{"formula": "Ga4Ni2CoCa", "sg": "R-3m", "xc": "r²SCAN", "normalized volume derivative of the magnetic moment, (V/M)(dM/dV)": 0.63, "bulk modulus of elasticity [GPa]": 85.8}
{"formula": "Ba4TiP4", "sg": "P42/nmc", "xc": "r2SCAN + spin-orbit coupling", "spin splitting of the valence band [meV]": 0.00, "α (VB spin splitting) [eV Å]": 0.00, "conduction-band spin splitting Δ_c [meV]": 0.00, "CB spin-splitting coefficient α [eV Å]": 0.00}
{"formula": "RbPrTe4", "sg": "P4/nbm", "xc": "r2SCAN+rVV10", "remark": "without LO-TO splitting", "top zone-centre optical mode [cm⁻¹]": 180}
{"formula": "copper(100) (Fm-3m)/holmium nitride (100) (Fm-3m) interface", "xc": "r2SCAN+rVV10", "remark": "this method failed a lab check: work of separation", "W_sep [J m⁻²]": 1.67}